Computed values

## Cr4CoAl2B4 (Immm)
DFT-r2SCAN results
unit-cell volume: 204.8 Å³
number of formula units Z: 2

## NaKSe (No. 216)
r²SCAN+D3(BJ) results
conventional cell volume (12 atoms): 376.1 Å³

## In$_2$GaP$_2$As (No. 156)
DFT-PBEsol results
unit cell volume (6 atoms): 147.0 Å³

## NiPt$_7$Al$_4$ (No. 6)
PET-OMat-S (machine-learned potential) results
unit-cell volume: 174.3 Å³
number of atoms in the cell: 12

## Zr$_2$C (No. 164)
DFT-HSE06 results
unit cell volume: 51.90 Å³
number of atoms in the cell: 3
volume per atom: 17.30 Å³

## AgHgCdInSe$_4$ (No. 82)
r²SCAN+rVV10 results
cell volume V (Z = 2): 450.2 Å³
volume per atom: 28.14 Å³

## Pt$_7$Cu (No. 225)
PET-OMat-S (machine-learned potential) results
volume of the unit cell (32 atoms): 485.6 Å³
volume per atom: 15.17 Å³

## MnFePt6 (P4/mmm)
DFT-PBEsol results
conventional cell volume: 115.5 Å³
number of atoms in the cell: 8

## Sn$_4$Co$_2$PdNi (No. 38)
PET-OMat-S (machine-learned potential) results
volume of the unit cell: 280.3 Å³
number of atoms in the cell: 16

## CaPdPtAu$_4$ (No. 119)
r²SCAN+SOC results
unit-cell volume: 257.6 Å³
number of formula units Z: 2

## Cs$_3$K$_2$Cl$_5$ (No. 123)
PET-MAD-S 1.6 (machine-learned potential) results
unit-cell volume: 319.8 Å³
number of formula units Z: 1

## Ti8Ru3Cu5 (P4mm)
DFT-r2SCAN results
cell volume: 229.9 Å³
number of atoms in the cell: 16

## CaCd (No. 227)
DFT-r2SCAN results
cell volume (16 atoms): 406.3 Å³

## Nb3CN2 (Amm2)
DFT-r2SCAN results
unit cell volume: 140.6 Å³
number of formula units Z: 2

## NbCd$_2$ (No. 191)
WC results
volume of the unit cell: 57.05 Å³
number of formula units Z: 1

## Mg$_3$Al$_2$O$_6$ (No. 160)
DFT-HSE06 results
unit cell volume (hexagonal axes, 33 atoms): 343.6 Å³